Formula	Space group	Functional	Volume [Å³/atom]
Ca2MgZnN	No. 123	r2SCAN	20